Calculated properties

r2SCAN run on Cu(AsF6)F (space group Imma) finished: unit cell volume = 503.6 Å³, number of formula units Z = 4
PBEsol run on Zr2VAl3 (space group R-3m) finished: volume of the conventional unit cell (hexagonal axes) = 312.1 Å³, number of formula units Z = 3, volume per atom = 17.34 Å³
MS-PBEl run on hexagonal molybdenum phosphide MoP2 (space group P6/mmm, #191) finished: unit-cell volume = 41.15 Å³, number of atoms in the cell = 3
r²SCAN+U run on Sr8Fe7WO24 (space group Pm-3m) finished: cell volume V = 469.6 Å³, number of atoms in the cell = 40